| Compound | Space group | Case | Method | Remark | Result |
|---|---|---|---|---|---|
| hafnium titanium antimonide (HfTiSb) | I4/mmm | (001) surface | r2SCAN | on (001), next to Hf | barrier to splitting adsorbed H2O in r2SCAN 0.67 eV; transition-state energy for splitting H2O in r2SCAN -0.083 eV; energy of H2O's fragments side by side in r2SCAN -2.16 eV |
| InGe6Se8 | R-3 | (0001) surface | r2SCAN | on (0001), O next to Ge, H to Se | barrier to splitting adsorbed H2O in r2SCAN 0.97 eV; barrier to splitting gaseous H2O in r2SCAN 0.71 eV |